Computed values

Formula	Symmetry	Functional	Highest magnetic moment on any atom [μB]	Js [T]	Magnitude of the spin polarization at the Fermi level [%]	Magnetic energy difference ΔE = E_other − EFM (lowest-energy other order) [meV per magnetic atom]
EuTi₂Sb₂O	No. 123	r²SCAN	6.92	0.55	27	13